Computed values

crystal  space group  method  direct absorption onset at α = 1 μm⁻¹ [eV]  calculated energy difference ΔE (absorption onset minus band gap) [eV]  direct absorption onset at α = 10 μm⁻¹ [eV]  α_direct at λ = 589 nm [per μm]  ideal solar conversion efficiency of a 0.5 micron thick PV cell without phonon-assisted absorption [%]
CdC2O4·3H2O  P-1  r2SCAN+rVV10 shifted to the HSE06 gap  5.59  0.20  6.50  0.00  0.0
MgV2O2F6  P1, triclinic  r2SCAN+U shifted to the HSE06 gap  2.98  0.24  3.63  0.00  3.5